{"compound": "Zr5Mn4Al", "space_group": "Pmmm", "method": "DFT (r2SCAN)", "remark": "metallic, and in good metals electrons carry most of the heat", "K/μ": 1.72, "longitudinal speed of sound [km/s]": 5.10, "v_t [km/s]": 2.92, "Debye sound velocity v_D [km/s]": 3.24, "Debye temperature (Θ_D) [K]": 363, "lower limit of lattice thermal conductivity [W/m·K]": 0.86}